Calculated properties

C₂H₇N (No. 14) by r2SCAN+rVV10 -> field gradient Vzz (N) -8.83 ×10²¹ V/m², field gradient's asymmetry (N) 0.29, quadrupole coupling size (N) 4.36 MHz, highest NQR line (N) 3.59 MHz
V₇Fe (No. 139) by r2SCAN -> field gradient Vzz (Fe) 1.20 ×10²¹ V/m², field gradient's asymmetry (Fe) 0.00
red bronze KMo₃O₉ (No. 12) by r2SCAN+U -> field gradient Vzz (K) -1.16 ×10²¹ V/m², field gradient's asymmetry (K) 0.40, quadrupole coupling size (K) 1.69 MHz, highest NQR line (K) 0.869 MHz
Cu₂Al₂SeS₃ (No. 5) by r2SCAN -> field gradient Vzz (Cu) 1.53 ×10²¹ V/m², field gradient's asymmetry (Cu) 0.38, quadrupole coupling size (Cu) 8.15 MHz, highest NQR line (Cu) 4.17 MHz, field gradient Vzz (Al) -0.29 ×10²¹ V/m², field gradient's asymmetry (Al) 0.82
RbNaTlBi (No. 160) by r2SCAN+rVV10 -> field gradient Vzz (Rb) -2.80 ×10²¹ V/m², field gradient's asymmetry (Rb) 0.00, quadrupole coupling size (Rb) 9.05 MHz, highest NQR line (Rb) 4.52 MHz, field gradient Vzz (Na) 1.67 ×10²¹ V/m², field gradient's asymmetry (Na) 0.00
RbLiBeI4 (P21/m) by r2SCAN+rVV10 -> field gradient Vzz (Rb) -1.56 ×10²¹ V/m², field gradient's asymmetry (Rb) 0.26, quadrupole coupling size (Rb) 5.03 MHz, highest NQR line (Rb) 2.55 MHz, field gradient Vzz (Li) -0.085 ×10²¹ V/m², field gradient's asymmetry (Li) 0.44
ScTiAu₆ (No. 25) by r2SCAN -> field gradient Vzz (Sc) 0.60 ×10²¹ V/m², field gradient's asymmetry (Sc) 0.46, quadrupole coupling size (Sc) 3.18 MHz, highest NQR line (Sc) 0.666 MHz, field gradient Vzz (Ti) -1.56 ×10²¹ V/m², field gradient's asymmetry (Ti) 0.06
Ag₅Zn₂F₁₂ (No. 12) by r2SCAN -> field gradient Vzz (Zn) -1.99 ×10²¹ V/m², field gradient's asymmetry (Zn) 0.48, quadrupole coupling size (Zn) 5.88 MHz, highest NQR line (Zn) 1.69 MHz
FePt₈Zn₂ (No. 12) by r2SCAN -> field gradient Vzz (Fe) -2.68 ×10²¹ V/m², field gradient's asymmetry (Fe) 0.21, field gradient Vzz (Zn) -2.31 ×10²¹ V/m², field gradient's asymmetry (Zn) 0.20, quadrupole coupling size (Zn) 6.82 MHz, highest NQR line (Zn) 2.03 MHz
C₁₈H₃₄N₄O₁₀U (No. 2) by r2SCAN+rVV10 -> field gradient Vzz (U) 105 ×10²¹ V/m², field gradient's asymmetry (U) 0.36
Sn₂TeAt₂ (No. 166) by r2SCAN+rVV10 -> field gradient Vzz (Sn) 0.41 ×10²¹ V/m², field gradient's asymmetry (Sn) 0.00, field gradient Vzz (Te) 0.31 ×10²¹ V/m², field gradient's asymmetry (Te) 0.00, field gradient Vzz (At) 13.2 ×10²¹ V/m², field gradient's asymmetry (At) 0.00
CuNb4C2S4 (P3m1) by r2SCAN+rVV10 -> field gradient Vzz (Cu) -3.37 ×10²¹ V/m², field gradient's asymmetry (Cu) 0.00, quadrupole coupling size (Cu) 17.9 MHz, highest NQR line (Cu) 8.96 MHz
SrYIn (No. 139) by r2SCAN -> field gradient Vzz (Sr) -0.01 ×10²¹ V/m², field gradient Vzz (Y) -8.40 ×10²¹ V/m², field gradient's asymmetry (Y) 0.04, field gradient Vzz (In) 16.7 ×10²¹ V/m², field gradient's asymmetry (In) 0.00, quadrupole coupling size (In) 312 MHz
Ca(ClO₂)₂ (No. 68) by r2SCAN+rVV10 -> field gradient Vzz (Ca) 2.01 ×10²¹ V/m², field gradient's asymmetry (Ca) 0.19, quadrupole coupling size (Ca) 1.98 MHz, highest NQR line (Ca) 0.424 MHz, field gradient Vzz (Cl) -55.4 ×10²¹ V/m², field gradient's asymmetry (Cl) 0.47
Y4NiCu3 (Pmm2) by r2SCAN -> field gradient Vzz (Ni) -4.17 ×10²¹ V/m², field gradient's asymmetry (Ni) 0.25, quadrupole coupling size (Ni) 16.3 MHz, highest NQR line (Ni) 8.25 MHz
Ca2RhIrSi2 (Ibam) by r2SCAN -> field gradient Vzz (Ca) -0.99 ×10²¹ V/m², field gradient's asymmetry (Ca) 0.00, quadrupole coupling size (Ca) 0.972 MHz, highest NQR line (Ca) 0.208 MHz